First-principles data

| Crystal | Space group | Case | Functional | Result |
|---|---|---|---|---|
| MnRhSe$_{4}$ | P2/m | 2D sheet, layer count 2 | HSE06 | net magnetic moment μ 0.40 μB/atom |
| NiCeC$_{2}$ | Amm2 | - | AM05 | cell volume per atom 12.5 Å³ per atom |